crystal	space group	functional	remark	result
LiTaOF4	P4/n	r²SCANh	-	unit-cell volume (14 atoms) 185.1 Å³; volume per atom 13.22 Å³
barium yttrium gallium telluride Ba2YGaTe5	Cmc21, No. 36	LDA	-	conventional cell volume (Z = 4) 1203 Å³; volume per atom 33.41 Å³
magnesium beryllium zinc telluride MgBeZn2Te4	P3m1, No. 156	AM05	-	cell volume V 223.9 Å³; number of formula units Z 1
Si7C	Pmm2, No. 25	WC	-	unit-cell volume (8 atoms) 137.5 Å³; volume per atom 17.19 Å³
Zr2N2O	Pnma	PBEsol	-	cell volume 221.4 Å³; number of formula units Z 4; volume per atom 11.07 Å³
Y2AlSc4N7	C2/m	PBE	-	unit cell volume 339.3 Å³; number of formula units Z 2; volume per atom 12.12 Å³
Ag2CdSiSeTe3	Cm, No. 8	r2SCAN	-	cell volume (Z = 2) 480.0 Å³; volume per atom 30.00 Å³
Ba2InO3Cl	P4/nmm, No. 129	r2SCAN	-	volume of the conventional unit cell (Z = 2) 270.6 Å³
Li-Hf-Zn-In compound Li2HfZnIn2	I4mm, No. 107	OFR2	-	conventional cell volume (24 atoms) 421.8 Å³
Pd7TlB	F-43m	r2SCAN	-	cell volume 538.2 Å³; number of atoms in the cell 36; volume per atom 14.95 Å³
AlClI2	P1, No. 1	HSE06+D3(BJ)	-	volume of the unit cell (Z = 2) 242.3 Å³
mercury strontium arsenide Hg4SrAs2	R-3m, No. 166	r2SCAN	-	unit cell volume (hexagonal axes) 536.4 Å³; number of formula units Z 3; volume per atom 25.54 Å³
magnesium lead tin selenide MgPbSnSe3	P3m1, No. 156	PET-OMAD-S (machine-learned potential)	-	cell volume 150.2 Å³; number of atoms in the cell 6; volume per atom 25.04 Å³
scandium hafnium zirconium nitride ScHfZr2N4	P2/m, No. 10	vdW-DF3-opt1	-	conventional cell volume 92.76 Å³; number of atoms in the cell 8; volume per atom 11.60 Å³
Mg-In-Ga compound Mg12InGa6	R-3, No. 148	r2SCAN	-	cell volume V (hexagonal axes, 57 atoms) 1139 Å³
LaAlO3 (lanthanum aluminium oxide)	C2/m, No. 12	r2SCAN	-	conventional cell volume (Z = 4) 375.4 Å³
Fr2Cs6Te3Se	Fmm2, No. 42	r2SCAN	-	conventional cell volume 2793 Å³; number of atoms in the cell 48
Zr-Co-Bi compound ZrCoBi	F-43m, No. 216	r2SCAN	-	volume of the unit cell (Z = 4) 236.5 Å³; volume per atom 19.71 Å³
lithium strontium oxide Li4SrO	Pmmm, No. 47	r2SCAN	-	unit cell volume (18 atoms) 367.6 Å³
W2N (ditungsten nitride)	Pmmn, No. 59	LDA	-	cell volume 70.57 Å³; number of atoms in the cell 6
Hf-Zr-Co-Zn compound HfZr3Co4Zn2	C2, No. 5	PET-OMat-S (machine-learned potential)	-	volume of the unit cell 315.9 Å³; number of atoms in the cell 20; volume per atom 15.79 Å³
thallium gold sulfide TlAuS2	I-42d, No. 122	r²SCAN+rVV10	-	volume of the conventional unit cell 399.5 Å³; number of formula units Z 4; volume per atom 24.97 Å³
NaFeAs2O6	R3, No. 146	PET-OMat-S (machine-learned potential)	not the ground state	unit cell volume (hexagonal axes, 30 atoms) 386.3 Å³
Ca-Pd-Sn compound CaPdSn	P4/nmm, No. 129	r²SCAN+rVV10	-	cell volume V 144.5 Å³; number of atoms in the cell 6
Al3N2As	P3m1, No. 156	PBEsol	-	unit cell volume 81.39 Å³; number of atoms in the cell 6
Mo3TiC2Sn2	P3m1, No. 156	PBEsol	-	unit-cell volume (8 atoms) 115.6 Å³; volume per atom 14.45 Å³
Li2Mg3As2Te	P4/mmm	PBE	-	unit-cell volume (Z = 1) 165.0 Å³
Co-Pt-Cu compound Co3Pt3Cu	Cm, No. 8	r2SCAN	-	unit-cell volume 183.8 Å³; number of formula units Z 2
Tm2Si2O7	C2/m	r2SCAN	not the ground state	cell volume (22 atoms) 280.4 Å³
Y-Ru-Ni compound Y2RuNi3	R-3m, No. 166	PBEsol	-	cell volume (hexagonal axes) 276.0 Å³; number of atoms in the cell 18; volume per atom 15.33 Å³
Pb2SbI	R-3m	PET-OMAD-S (machine-learned potential)	-	volume of the conventional unit cell (hexagonal axes) 415.2 Å³; number of formula units Z 3
HfRhSi	Pnma	SevenNet-l3i5 (machine-learned potential)	-	unit cell volume (12 atoms) 191.0 Å³